First-principles data

YRh2Ga3 (Cmcm) | DFT (r2SCAN) | mean Bader effective charge QB of Y: 1.71 e | mean Bader effective charge QB of Rh: -0.98 e | mean Bader effective charge QB of Ga: 0.08 e
cubic TiW(100) [bcc (100)] on tetragonal Sr2ZnN2(001) | r2SCAN+rVV10 with HSE06 band edges (remark: this method failed a lab check: a barrier's change between two metals on one substrate) | n-type Schottky barrier: 0.31 eV | p-type Schottky barrier: 1.31 eV